DFT results

DFT (r2SCAN) gives TmCo₃B₂ (No. 191) a plasma frequency of 3.49 eV, a vF,rms of 3.79 ×10⁵ m/s, a ρλ of 16.9 ×10⁻¹⁶ Ω m², a lowest Drude plasma frequency of 2.70 eV, a largest intraband plasma frequency of 4.70 eV and a resistivity–mean free path product along the best axis of 10.0 ×10⁻¹⁶ Ω m². optB88-vdW gives Li₂GeF₆ (lithium hexafluorogermanate) (No. 162) a theoretical Eg (direct) of 5.743 eV. r2SCAN+rVV10 predicts that the 237Np Mössbauer spectrum of KNpTe2 (R-3m) has a δ(Np) relative to NpAl₂ of 24 mm/s. r2SCAN+U gives MnPO4 (C2/c) a heat of formation of -2.34 eV/atom. DFT (r2SCAN) gives KLa₂NbO₆ (No. 12) (at 300 K) a frequency at 50% cumulative lattice thermal conductivity of 53 cm^-1 and a frequency at 90% cumulative lattice thermal conductivity of 155 cm^-1. DFT (r2SCAN) predicts that DyZnPO (No. 166) (at 600 K) has a force from third-order IFCs as % of that from second-order IFCs at classical thermal displacements of 25, a 4ph percentage of the scattering rate of heat-carrying modes of 12 and an off-diagonal contribution to lattice thermal conductivity in percent of 7. r2SCAN+U predicts that SrNiPdO₄ (No. 74) (remark: has imaginary modes) has a frequency of the most unstable phonon mode of -86 cm^-1, a max. phonon frequency of 662 cm^-1 and a maximum longitudinal phonon frequency at the Gamma point of 662 cm^-1. DFT-PBEsol gives MgO (R3m) a min. optical phonon freq. at Γ (imag. as negative) of 143.4 cm^-1. r2SCAN shifted to the HSE06 gap with spin–orbit coupling predicts that PaS₂I (No. 59) has a refractive index along the a axis at 589 nm of 3.30, a n (E ∥ b, λ = 589 nm) of 3.27 and a c-axis refractive index at 589 nm of 3.56. DFT (r2SCAN) gives TlIn (No. 109) a volume of 28.8 Å3/atom. DFT (r2SCAN) predicts that NbFeRh₆ (No. 123) has an unscreened Drude ħω_p of 5.39 eV, a smallest eigenvalue of the unscreened plasma frequency tensor of 5.14 eV, a lowest volume plasmon energy Ep of 9.64 eV, a negative of the ratio of the real to the imaginary part of the permittivity at 633 nm of 0.10, a fraction of incident sunlight absorbed by an opaque specimen of 30 % and a visible transmittance T_vis at a film thickness of 10 nm of 9 %. r2SCAN with spin–orbit coupling predicts that electron transport in AgGaTeS (No. 9) has a largest ratio of power factor to scattering time at 300 K of 1.4 ×10¹⁰ W/(m K² s), a largest ratio of power factor to scattering time at 600 K of 3.8 ×10¹⁰ W/(m K² s) and a largest ratio of power factor to scattering time at 900 K of 7.2 ×10¹⁰ W/(m K² s). DFT (r2SCAN) predicts that Tl2MnTeO6 (P-31c) has a volume of 17.4 Å3/atom. DFT (r2SCAN) gives Ni5ZnAl6 (Cmmm) a heat of formation of -0.55 eV/atom. DFT (r2SCAN) predicts that CsNbO3 (P-1) has a NN Nb–O separation of 1.78 Å and a NN Cs–O separation of 2.93 Å. r2SCAN+U gives Li₄MnCr₃(PO₄)₄ (No. 6) a mean Bader charge on lithium atoms of 0.91 e, a mean Bader charge on manganese atoms of 1.60 e, a mean Bader charge on chromium atoms of 1.55 e, a mean Bader charge on phosphorus atoms of 3.86 e and a mean Bader charge on oxygen atoms of -1.58 e. r2SCAN with spin–orbit coupling predicts that SrAgBi (No. 194) (remark: The undoped crystal's own electrons and holes change the coefficient by 10 μV/K or more up to 10¹⁹ per cm³ at 300 K, up to 10²⁰ at 600 K and up to 10²⁰ at 900 K, and the second set's often at heavier doping and lower temperature too. Those values, of which some even have their sign reversed, hang on the overlap, and on giving electrons and holes the same relaxation time. r2SCAN can close a real gap) has an undoped Seebeck coefficient at 600 K in the density-of-states scattering model of 48 μV K⁻¹ and an undoped Seebeck coefficient at 900 K in the density-of-states scattering model of 41 μV K⁻¹. DFT (r2SCAN) gives Na3Mg(CO3)2Cl (Fd-3) a principal component of the electric field gradient at the sodium site of -0.51 ×10²¹ V/m², an EFG asymmetry (Na) of 0.11, a modulus of the sodium nuclear quadrupole coupling e²Qq/h of 1.29 MHz, a highest nuclear quadrupole resonance frequency of sodium of 0.646 MHz, a principal component of the electric field gradient at the magnesium site of 0.127 ×10²¹ V/m² and an EFG asymmetry (Mg) of 0.00. DFT (r2SCAN) gives a Zn-on-Mg substitution (4-fold site) in Mg₂Ge (dimagnesium germanide) (No. 157) (1 in 18) a unit-cell parameter a of 7.022 Å, a unit cell dimension c of 4.125 Å, an average distance from the dopant site to its 4 nearest neighbors of 2.649 Å and a change in cell volume per atom of -1.351 %. r2SCAN+D3(BJ) gives LiH₂N (No. 113) a min. optical phonon freq. at Γ (imag. as negative) of 231.3 cm^-1. DFT (r2SCAN) gives FeNi15Sb4 (P4/mmm) a heat of formation of -0.09 eV/atom. hybrid DFT (HSE06) gives La₃InCu₄O₈ (No. 166) a theoretical energy gap of 3.02 eV. optB88-vdW gives a 2D form of WMoS₄ (No. 35) (1 layer) a valence band maximum below the vacuum level of 6.01 eV. DFT (r2SCAN) gives HfZr₂O (No. 15) a ρ of 8.84 g/cm^3, a decomposition energy (negative if stable) of 6 meV/atom, a cohesive energy of 6.64 eV/atom and a DOS(EF) of 0.30 per eV per atom. DFT (r2SCAN) gives GaSb(100) with a Pd₂Si overlayer an interface energy of 0.58 J m⁻². DFT (r2SCAN) predicts that TaIr₂ (No. 10) has a N(E) within ~0.4 eV of EF of 0.458 states/eV per atom. hybrid DFT (HSE06) gives Eu₂Co(SO₄)₂(TeO₃)₂ (No. 2) a theoretical min. direct gap of 1.40 eV. DFT (r2SCAN) predicts that Ba₆Lu₂W₃O₁₈ (No. 166) has a heat of formation of -3.14 eV/atom. r2SCAN+rVV10 predicts that C13H22SSi2 (P-1) has an electron effective mass at 13° from the normal to the ab plane of 2.0 m_0, an electron effective mass me* (9° off the b-axis) of 5.2 m_0 and a conduction-band effective mass 22° off the bc-plane normal of 15 m_0. r2SCAN+rVV10 gives CuIn₂AsTe₂ (No. 119) (at 600 K) a lattice component of thermal conductivity (κl) of 3.8 W/m-K, a phonon thermal conductivity of the isotopically pure crystal of 3.8 W/m-K, a κ_lat (grain size 100 nm) of 2.3 W/m-K, a lattice thermal diffusivity of 2.7 mm²/s, a CV/V of 1.40 MJ/(m³ K) and a heat-capacity-weighted relative anharmonic linewidth (% of phonon frequency) of 3.6. DFT (r2SCAN) predicts that LaMgPt2Si2 (P-3m1) has a single-crystal elastic constant C11 of 235 GPa, a single-crystal elastic constant C12 of 110 GPa, a single-crystal elastic constant C13 of 80.3 GPa, a single-crystal elastic constant C33 of 158 GPa, a single-crystal elastic constant C44 of 43.2 GPa and a single-crystal elastic constant C14 of 11.5 GPa. DFT (r2SCAN) predicts that Mg5Au4Zn (P4/mmm) has a volume of 17.5 Å3/atom.